First-principles data

The (001) surface of Zr8Au (space group I4/mmm) (6.3 Å film) was studied in r2SCAN, where its mean NN distance equals 2.997 Å, its slab thickness between the outermost nuclei equals 4.281 Å and its shortest interatomic contact equals 2.943 Å.

Within r2SCAN, the (101̄1) Ga₂Ru₂V₃ surface (space group R3̄m) (10.7 Å thick) is found to have a mean NN distance of 2.484 Å, a slab thickness between the outermost nuclei of 10.09 Å and a shortest interatomic contact of 2.423 Å.

Within HSE06, MgMn₂PbTe₄ (space group R3m) (at the lattice parameters of MgHgMn₂Te₄) is found to have a mean NN distance of 2.763 Å and an avg. NN distance at the Pb site (4 neighbors) of 3.058 Å.

A (100)-oriented film of Al₇Ca₃Mg₂ (ca. 14 Å thick, in the ordered crystal's own setting, outermost Al sites occupied by Ga) was studied in PBEsol, where its mean NN distance equals 2.872 Å.